Calculated properties

Compound & Space group & Functional & Remark & Result \\
\hline
FHZr2 & #115 & MACE-MPA-0 (machine-learned potential) & doubtful: it relaxed to a cell whose proportions differ from the given one's by over 8% & conventional cell volume 59.70 Å³; number of atoms in the cell 4; volume per atom 14.92 Å³ \\
Ir3NiSi8 & Pmmm & DFT (PBE) & - & unit-cell volume (12 atoms) 180.5 Å³ \\
BeCd2HgSe4 & Pmm2 & DFT (PBEsol) & - & volume of the unit cell (8 atoms) 199.7 Å³; volume per atom 24.96 Å³ \\
CCa2CuIr & #123 & HSE06 hybrid DFT & - & unit cell volume 99.58 Å³; number of atoms in the cell 5 \\
Li2WO4 & Fd-3m & r²SCANh & - & volume of the unit cell 598.6 Å³; number of formula units Z 8 \\
Ag5Ir8Rh & #38 & DFT (PBEsol) & - & unit cell volume 419.0 Å³; number of formula units Z 2; volume per atom 14.96 Å³ \\
BaRu2Sb2 & I4/mmm & DFT (PBEsol) & - & cell volume (Z = 2) 234.3 Å³ \\
RuTi & #166 & PW91 & - & cell volume (hexagonal axes, Z = 3) 90.95 Å³ \\
Ge4PbSi3 & #156 & GFN1-xTB (tight binding) & - & volume of the unit cell (Z = 1) 203.8 Å³; volume per atom 25.48 Å³ \\
diamond-cubic germanium & - & PBEsol, at 300 K with vibrations, on the crystal relaxed again in that & - & cell volume V (8 atoms) 184.2 Å³ \\
Ba3Bi2Li2NaSb & #44 & DFT (PBEsol) & - & volume of the conventional unit cell (Z = 4) 1190 Å³; volume per atom 33.05 Å³ \\
LiO4TiW & #91 & r²SCAN+U & - & cell volume 314.7 Å³; number of atoms in the cell 28 \\
Ba4NaOSb3 & #140 & DFT (PBEsol) & - & volume of the conventional unit cell 1231 Å³; number of atoms in the cell 36 \\
bct indium metal & - & PET-OMat-S (machine-learned potential) & doubtful: it relaxed to a cell whose proportions differ from the given one's by over 8% & unit cell volume 55.32 Å³; number of atoms in the cell 2 \\
Fe3Ge2Mg3Sn & #59 & r2SCAN meta-GGA & - & unit cell volume 306.9 Å³; number of atoms in the cell 18 \\
AlAu4 & #65 & PET-OMat-S (machine-learned potential) & - & unit cell volume (10 atoms) 185.0 Å³ \\